| Compound | Symmetry | Method | Result | experiment |
|---|---|---|---|---|
| Ba3UO6 | R-3 | r2SCAN | density 6.64 g/cm³; ΔE vs. competing phases 13 meV per atom; cohesive energy of the solid 6.14 eV per atom | - |
| LiYSe2 | Cm | r2SCAN | density 4.48 g/cm³; ΔE vs. competing phases 30 meV per atom; cohesive energy of the solid 4.62 eV per atom | - |
| Hg3(BO3)2 | R-3c | r2SCAN+rVV10 | density 8.19 g/cm³; ΔE vs. competing phases -20 meV per atom; cohesive energy of the solid 4.35 eV per atom | - |
| Pd6Si2P | P-62m | r2SCAN | density 9.48 g/cm³; ΔE vs. competing phases 22 meV per atom; cohesive energy of the solid 4.76 eV per atom; density of states at the Fermi level 0.16 per eV per atom | - |
| NaClO4 | I4_1/a | r2SCAN | density 2.73 g/cm³; ΔE vs. competing phases 95 meV per atom; cohesive energy of the solid 2.91 eV per atom | NaClO4 (Cmcm): cohesive energy = 2.818 eV per atom; NaClO4 (orthorhombic, Cmcm): density = 2.48 g/cm³ (single crystal) |
| Fe3Ir | P4/mmm | r2SCAN | density 11.73 g/cm³; cohesive energy of the solid 5.44 eV per atom; density of states at the Fermi level 0.349 per eV per atom | - |
| CsPd3O4 | P4/mmm | r2SCAN | density 5.41 g/cm³; cohesive energy of the solid 3.62 eV per atom | - |
| ScAuZn | Cmcm | r2SCAN | density 9.48 g/cm³; ΔE vs. competing phases -24 meV per atom; cohesive energy of the solid 3.64 eV per atom; density of states at the Fermi level 0.37 per eV per atom | - |
| Bi8O9Se3 | Imm2 | PBEsol | density 9.30 g/cm³ | - |
| ReIr3B2 | I4/mmm | r2SCAN | density 17.41 g/cm³; ΔE vs. competing phases 731 meV per atom; cohesive energy of the solid 6.44 eV per atom; density of states at the Fermi level 0.69 per eV per atom | - |
| LaIr5B4 | P2/m | PBE | density 14.71 g/cm³; ΔE vs. competing phases 165 meV per atom; cohesive energy of the solid 6.94 eV per atom; density of states at the Fermi level 0.42 per eV per atom | - |
| RbBr3 | I4/mcm | r2SCAN | density 3.56 g/cm³; cohesive energy of the solid 2.22 eV per atom | - |
| Zr2TaHfN4 | P-6m2 | PBEsol | density 10.98 g/cm³; average nearest-neighbour interatomic distance 2.228 angstrom; unit-cell parameter a 3.092 angstrom; lattice constant c 10.92 angstrom; average of the 6 shortest interatomic distances from the Hf site 2.238 angstrom | - |
| Sn2AsSe | P4/mmm | PBE | density 6.22 g/cm³; ΔE vs. competing phases 42 meV per atom; cohesive energy of the solid 3.19 eV per atom; density of states at the Fermi level 0.45 per eV per atom | - |
| Ni(OH)3·H2O | C2 | r2SCAN+U+rVV10 | density 3.11 g/cm³; ΔE vs. competing phases 60 meV per atom | - |
| LiAuCl2 | R-3m | r2SCAN+D4 | density 5.45 g/cm³; ΔE vs. competing phases 24 meV per atom | - |
| Ga | P-3m1 | r2SCAN+rVV10 | density 6.59 g/cm³; cohesive energy of the solid 2.90 eV per atom; density of states at the Fermi level 0.361 per eV per atom | Ga (Cmce): cohesive energy = 272 kJ/mol (sublimation enthalpy at 298 K); Ga (complex, Cmce): density = 5.91 g/cm³ (298 K) |
| Ca2PbCl6 | P-31m | PBEsol | density 3.00 g/cm³ | - |
| ThHfTiO6 | Cm | r2SCAN | density 7.45 g/cm³; cohesive energy of the solid 7.51 eV per atom | - |
| BaMgPt | P4/nmm | r2SCAN | density 7.26 g/cm³; ΔE vs. competing phases -20 meV per atom; cohesive energy of the solid 3.90 eV per atom; density of states at the Fermi level 0.28 per eV per atom | - |
| TiVB2 | Amm2 | r2SCAN | density 5.14 g/cm³; ΔE vs. competing phases 17 meV per atom; cohesive energy of the solid 6.33 eV per atom; density of states at the Fermi level 0.47 per eV per atom | - |
| Ba4BiS5 | I4/m | r2SCAN+rVV10 | density 4.93 g/cm³; ΔE vs. competing phases 111 meV per atom; cohesive energy of the solid 4.62 eV per atom; density of states at the Fermi level 0.20 per eV per atom | - |
| Na2AgPO4 | I-42m | r2SCAN | density 3.80 g/cm³; ΔE vs. competing phases 28 meV per atom; cohesive energy of the solid 4.44 eV per atom | - |
| CsTi2Sb2H | P4/mmm | PBEsol | density 5.46 g/cm³; density of states at the Fermi level 0.47 per eV per atom | - |